Computed values

We ran r2SCAN on BaGaGeH [P3m1] and found that its electron Frohlich coupling is 0.107, its electron polaron binding is 3.8 meV, its electron polaron mass is 0.046 m_e, its hole Frohlich coupling is 0.284, its hole polaron binding is 10 meV and its hole polaron mass is 0.47 m_e.
We ran r2SCAN+rVV10 on BaAg2VSe3S [P1, no. 1] and found that its net moment is 0.1 μB per atom.
When α-molybdenum diboride [P6/mmm, no. 191] (+1.5% biaxial strain in the (11-20) plane) is calculated with PBEsol, the density of states within about 0.2 eV of the Fermi level is 0.496 states/eV per atom, the mean Fermi velocity is 6.406 10⁵ m/s, the energy relative to the unstrained cell is 7.619 meV/atom and the mean in-plane stress, positive in tension is 9.211 GPa.
When CsNa2PuCl6 [R3, no. 146] is calculated with r2SCAN+rVV10 shifted to the HSE06 gap, the onset of direct absorption at 1 per μm is 6.03 eV, the calculated onset above band gap is 2.32 eV, the onset of direct absorption at 10 per μm is 6.26 eV, the direct absorption at 589 nm is 0.00 per μm and the efficiency of an ideal solar cell 0.5 μm thick by direct absorption is 0.1 %.